DFT results

compound & space group & functional & result \\
\hline
Ti$_{4}$Fe$_{8}$Sn$_{3}$C & #221 & r²SCAN & unit cell volume (16 atoms) 200.5 Å³ \\
ScMgPtAu & #216 & r²SCAN & unit cell volume 280.0 Å³; number of formula units Z 4; volume per atom 17.50 Å³ \\
B2 MgAg & #221 & GGA-PBEsol & unit cell volume (Z = 1) 35.37 Å³; volume per atom 17.69 Å³ \\
Bi$_{3}$W$_{4}$P$_{3}$S$_{8}$ & #143 & r2SCAN+rVV10 & unit cell volume (18 atoms) 413.6 Å³ \\
Ga$_{3}$P$_{2}$As & #119 & GGA-PBEsol & unit cell volume 251.1 Å³; number of atoms in the cell 12 \\
Hg2SiS4 & I-42m & r2SCAN+rVV10 & unit cell volume 338.4 Å³; number of atoms in the cell 14 \\
MgHg$_{2}$ZnS$_{4}$ & #17 & r²SCAN & unit cell volume (16 atoms) 375.0 Å³ \\
KOsH2Cl8 & P-1 & r2SCAN+rVV10 & unit cell volume 273.6 Å³; number of atoms in the cell 12 \\
Hf$_{2}$CoRh & #123 & r2SCAN-L & unit cell volume (4 atoms) 65.47 Å³ \\
CdH$_{2}$ & #225 & r²SCAN & unit cell volume 129.2 Å³; number of formula units Z 4 \\
Na$_{3}$HF$_{2}$ & #71 & GGA-PBEsol & unit cell volume (Z = 2) 153.4 Å³ \\
Mg2SSe & P-4m2 & r²SCAN & unit cell volume (4 atoms) 97.27 Å³ \\
Pd$_{4}$Bi$_{4}$TeSe$_{3}$ & #146 & optB88-vdW & unit cell volume (hexagonal axes) 889.1 Å³; number of formula units Z 3; volume per atom 24.70 Å³ \\
KCuFeSe$_{2}$ & #119 & r²SCAN & unit cell volume (Z = 2) 222.9 Å³ \\
SrCaNi$_{4}$F$_{12}$ & #12 & r²SCAN & unit cell volume 476.9 Å³; number of formula units Z 2; volume per atom 13.25 Å³ \\
MnFe3Pt2Al6 & I4mm & GGA-PBEsol & unit cell volume 299.0 Å³; number of atoms in the cell 24 \\
zinc blende Sn$_{0.5}$Ge$_{0.5}$ & - & PET-OMAD-S (machine-learned potential) & unit cell volume 228.0 Å³; number of atoms in the cell 8; volume per atom 28.51 Å³ \\
PbBi$_{2}$Te$_{4}$ & #119 & GFN1-xTB (tight binding) & unit cell volume 452.7 Å³; number of formula units Z 2 \\
W$_{5}$Mo$_{2}$ & #69 & MACE-MPA-0 (machine-learned potential) & unit cell volume 445.6 Å³; number of formula units Z 4 \\
Pt$_{2}$Te$_{3}$ & #166 & r2SCAN+D4 & unit cell volume (hexagonal axes) 722.1 Å³; number of formula units Z 6 \\
YGa$_{2}$AlAs$_{4}$ & #121 & PET-OMAD-S (machine-learned potential) & unit cell volume 404.7 Å³; number of formula units Z 2 \\
SnTaS3 & P-1 & r2SCAN+rVV10 & unit cell volume (40 atoms) 888.8 Å³ \\
La$_{2}$ZnCu$_{3}$ & #25 & r²SCAN & unit cell volume (Z = 1) 127.2 Å³; volume per atom 21.20 Å³ \\
Ag4Al3 & R3 & EAM (force field) & unit cell volume (hexagonal axes) 351.3 Å³; number of atoms in the cell 21 \\
K2Li2ZrSe4 & C2/m & r2SCAN+D3(BJ)-ATM & unit cell volume 431.2 Å³; number of atoms in the cell 18; volume per atom 23.96 Å³ \\
Y$_{2}$Ge$_{3}$Si$_{2}$ & #12 & GGA-PBEsol & unit cell volume 269.6 Å³; number of atoms in the cell 14 \\
Zn$_{5}$SeS$_{4}$ & #82 & HSEsol & unit cell volume 397.2 Å³; number of formula units Z 2 \\
TiSi$_{2}$C$_{3}$ & #156 & PET-MAD-S 1.6 (machine-learned potential) & unit cell volume (Z = 1) 65.39 Å³ \\
SrAl$_{2}$ZrO$_{6}$ & #123 & SCAN & unit cell volume 99.66 Å³; number of atoms in the cell 10 \\
SnSe$_{2}$ (tin(IV) selenide) & #227 & r²SCAN & unit cell volume (Z = 16) 1308 Å³ \\
LaNiIn$_{2}$Si & #44 & GGA-PBEsol & unit cell volume 206.9 Å³; number of formula units Z 2 \\
Sr$_{2}$Ba$_{2}$Mg$_{2}$P$_{2}$BiSb & #8 & r²SCAN & unit cell volume 660.3 Å³; number of formula units Z 2; volume per atom 33.02 Å³ \\